Calculated properties

Formula & Symmetry & Functional & Remark & Result \\
\hline
Pd$_{3}$InSb$_{8}$ & R$\bar{3}$ & r2SCAN+rVV10 & - & elastic constant C$_{15}$ -6.4 GPa \\
NbMnSb & F-43m & r²SCAN & - & elastic constant C$_{11}$ 203 GPa; elastic constant C$_{12}$ 63.0 GPa; elastic constant C$_{44}$ 70.4 GPa \\
InSbSe & Cm & r2SCAN+rVV10 and r2SCAN & - & elastic constant C$_{44}$ 14.0 GPa; elastic constant C$_{55}$ 10.5 GPa; elastic constant C$_{66}$ 9.6 GPa; elastic constant C$_{15}$ 2.0 GPa; elastic constant C$_{25}$ -4.3 GPa; elastic constant C$_{35}$ -6.1 GPa \\
Tb10Mn13C18 & I-43m & r²SCAN & - & elastic constant C$_{11}$ 307 GPa; elastic constant C$_{12}$ 61.8 GPa; elastic constant C$_{44}$ 84.7 GPa \\
SrSiF6 & Fm-3m & r²SCAN & - & elastic constant C$_{11}$ 152 GPa; elastic constant C$_{12}$ 11.5 GPa; elastic constant C$_{44}$ 7.5 GPa \\
Ni$_{2}$V$_{4}$O$_{9}$ & Cc & r2SCAN+U & - & elastic constant C$_{44}$ 90.4 GPa; elastic constant C$_{55}$ 89.3 GPa; elastic constant C$_{66}$ 86.4 GPa; elastic constant C$_{15}$ 1.0 GPa; elastic constant C$_{25}$ -0.3 GPa; elastic constant C$_{35}$ 4.8 GPa \\
SrSn$_{5}$Se$_{6}$ & C2/m & r2SCAN+rVV10 & - & elastic constant C$_{46}$ 27.5 GPa \\
BaAgCuF6 & P312 & r²SCAN & - & elastic constant C$_{11}$ 87.3 GPa; elastic constant C$_{12}$ 66.6 GPa; elastic constant C$_{13}$ 42.9 GPa; elastic constant C$_{33}$ 54.5 GPa; elastic constant C$_{44}$ 22.9 GPa; elastic constant C$_{15}$ 6.6 GPa \\
Ta$_{3}$W$_{2}$Pd & P4/mmm & r²SCAN & - & elastic constant C$_{11}$ 359 GPa; elastic constant C$_{12}$ 206 GPa; elastic constant C$_{13}$ 169 GPa; elastic constant C$_{33}$ 341 GPa; elastic constant C$_{44}$ 50.2 GPa; elastic constant C$_{66}$ 53.5 GPa \\
β-Al2Te3 & P21/c & r2SCAN+rVV10 & - & elastic constant C$_{11}$ 59.1 GPa; elastic constant C$_{12}$ 14.3 GPa; elastic constant C$_{13}$ 5.5 GPa; elastic constant C$_{22}$ 32.5 GPa; elastic constant C$_{23}$ 8.7 GPa; elastic constant C$_{33}$ 25.9 GPa \\
BiMgF$_{5}$ & C2/c & r²SCAN & - & elastic constant C$_{11}$ 138 GPa; elastic constant C$_{12}$ 23.0 GPa; elastic constant C$_{13}$ 58.6 GPa; elastic constant C$_{22}$ 137 GPa; elastic constant C$_{23}$ 63.6 GPa; elastic constant C$_{33}$ 120 GPa \\
La$_{3}$Mg$_{7}$Ge$_{4}$ & C2/m & r²SCAN & - & elastic constant C$_{44}$ 53.6 GPa; elastic constant C$_{55}$ 30.8 GPa; elastic constant C$_{66}$ 49.4 GPa; elastic constant C$_{15}$ -4.6 GPa; elastic constant C$_{25}$ 0.9 GPa; elastic constant C$_{35}$ 2.3 GPa \\
Sc5NbGa6 & C2/m & r²SCAN & - & elastic constant C$_{11}$ 165 GPa; elastic constant C$_{12}$ 72.7 GPa; elastic constant C$_{13}$ 30.2 GPa; elastic constant C$_{22}$ 123 GPa; elastic constant C$_{23}$ 73.7 GPa; elastic constant C$_{33}$ 184 GPa \\
GaSnIrS$_{2}$ & Cm & r²SCAN & - & elastic constant C$_{11}$ 206 GPa; elastic constant C$_{12}$ 60.1 GPa; elastic constant C$_{13}$ 72.5 GPa; elastic constant C$_{22}$ 171 GPa; elastic constant C$_{23}$ 69.6 GPa; elastic constant C$_{33}$ 153 GPa \\
VPd2Au & Pmmm & r²SCAN & - & elastic constant C$_{44}$ 103 GPa; elastic constant C$_{55}$ 48.9 GPa; elastic constant C$_{66}$ 99.6 GPa \\
Er(ClO$_{4}$)$_{3}$·H$_{2}$O & P$\bar{1}$ & r²SCAN & - & elastic constant C$_{44}$ 20.4 GPa; elastic constant C$_{55}$ 16.2 GPa; elastic constant C$_{66}$ 13.6 GPa; elastic constant C$_{14}$ -0.9 GPa; elastic constant C$_{15}$ 1.2 GPa; elastic constant C$_{16}$ -1.7 GPa \\
C$_{4}$H$_{2}$KN$_{3}$O & P2$_{1}$/c & r2SCAN+rVV10 & - & elastic constant C$_{46}$ 0.2 GPa \\
NiPS & P21/c & r²SCAN & - & elastic constant C$_{11}$ 219 GPa; elastic constant C$_{12}$ 37.6 GPa; elastic constant C$_{13}$ 55.3 GPa; elastic constant C$_{22}$ 131 GPa; elastic constant C$_{23}$ 82.1 GPa; elastic constant C$_{33}$ 156 GPa \\
HfTaGe & P4/nmm & r²SCAN & - & elastic constant C$_{11}$ 218 GPa; elastic constant C$_{12}$ 194 GPa; elastic constant C$_{13}$ 87.8 GPa; elastic constant C$_{33}$ 337 GPa; elastic constant C$_{44}$ 90.1 GPa; elastic constant C$_{66}$ 169 GPa \\
(C4H4N2)(C2I2F4) & P-1 & r2SCAN+rVV10 & - & elastic constant C$_{45}$ 3.9 GPa; elastic constant C$_{46}$ -7.8 GPa; elastic constant C$_{56}$ -5.8 GPa \\
Hf$_{4}$GaC$_{2}$S & P$\bar{6}$m2 & r²SCAN & - & elastic constant C$_{11}$ 331 GPa; elastic constant C$_{12}$ 76.8 GPa; elastic constant C$_{13}$ 88.0 GPa; elastic constant C$_{33}$ 302 GPa; elastic constant C$_{44}$ 126 GPa \\
In$_{4}$Se & I4/m & r2SCAN+rVV10 & elastically unstable & elastic constant C$_{11}$ 44.9 GPa; elastic constant C$_{12}$ 51.0 GPa; elastic constant C$_{13}$ 28.7 GPa; elastic constant C$_{33}$ 56.4 GPa; elastic constant C$_{44}$ 14.4 GPa; elastic constant C$_{66}$ 18.1 GPa \\
Sc$_{2}$Zn$_{5}$Al & Amm2 & r²SCAN & - & elastic constant C$_{11}$ 171 GPa; elastic constant C$_{12}$ 71.5 GPa; elastic constant C$_{13}$ 46.9 GPa; elastic constant C$_{22}$ 86.2 GPa; elastic constant C$_{23}$ 88.4 GPa; elastic constant C$_{33}$ 128 GPa \\
C6H6N2O4 & Pc & r2SCAN+rVV10 & - & elastic constant C$_{44}$ 10.9 GPa; elastic constant C$_{55}$ 9.4 GPa; elastic constant C$_{66}$ 11.4 GPa; elastic constant C$_{15}$ -2.0 GPa; elastic constant C$_{25}$ 1.9 GPa; elastic constant C$_{35}$ 0.8 GPa \\
Cu$_{2}$GaBS$_{4}$ & I$\bar{4}$ & r²SCAN & - & elastic constant C$_{11}$ 145 GPa; elastic constant C$_{12}$ 75.5 GPa; elastic constant C$_{13}$ 81.6 GPa; elastic constant C$_{33}$ 148 GPa; elastic constant C$_{44}$ 65.7 GPa; elastic constant C$_{66}$ 66.9 GPa \\
FeW(PO$_{4}$)$_{2}$ & P2$_{1}$/m & r2SCAN+U & - & elastic constant C$_{46}$ 4.3 GPa \\
Sc$_{6}$CuSe$_{2}$ & P$\bar{6}$2m & r²SCAN & - & elastic constant C$_{11}$ 138 GPa; elastic constant C$_{12}$ 64.5 GPa; elastic constant C$_{13}$ 48.0 GPa; elastic constant C$_{33}$ 125 GPa; elastic constant C$_{44}$ 64.4 GPa \\
MgAu$_{2}$Zn$_{2}$Ga$_{2}$ & C2/m & r²SCAN & - & elastic constant C$_{11}$ 159 GPa; elastic constant C$_{12}$ 110 GPa; elastic constant C$_{13}$ 51.1 GPa; elastic constant C$_{22}$ 161 GPa; elastic constant C$_{23}$ 49.5 GPa; elastic constant C$_{33}$ 104 GPa \\
V$_{4}$GeC$_{2}$S & P$\bar{6}$m2 & r²SCAN & - & elastic constant C$_{11}$ 326 GPa; elastic constant C$_{12}$ 111 GPa; elastic constant C$_{13}$ 155 GPa; elastic constant C$_{33}$ 298 GPa; elastic constant C$_{44}$ 153 GPa \\
Sc$_{2}$Te$_{2}$S$_{2}$O$_{13}$ & P$\bar{1}$ & r²SCAN & - & elastic constant C$_{45}$ -2.6 GPa; elastic constant C$_{46}$ 0.3 GPa; elastic constant C$_{56}$ 2.4 GPa \\
Cu3O2(BO3) & P21/c & r²SCAN & - & elastic constant C$_{44}$ 86.9 GPa; elastic constant C$_{55}$ 38.3 GPa; elastic constant C$_{66}$ 25.9 GPa; elastic constant C$_{15}$ 11.5 GPa; elastic constant C$_{25}$ 6.7 GPa; elastic constant C$_{35}$ 58.1 GPa \\
Zr$_{6}$CoSb$_{2}$ & P$\bar{6}$2m & r²SCAN & - & elastic constant C$_{11}$ 215 GPa; elastic constant C$_{12}$ 85.0 GPa; elastic constant C$_{13}$ 77.1 GPa; elastic constant C$_{33}$ 192 GPa; elastic constant C$_{44}$ 81.4 GPa \\